- NaBaIrH<sub>6</sub> [F-43m, No. 216]: r2SCAN vibrational entropy (50 K) 25.2 J/(mol K), vibrational entropy (100 K) 63.0 J/(mol K), vibrational entropy (200 K) 116.1 J/(mol K), vibrational entropy (298 K) 156.6 J/(mol K), vibrational entropy (600 K) 252.9 J/(mol K), vibrational entropy (1000 K) 344.7 J/(mol K)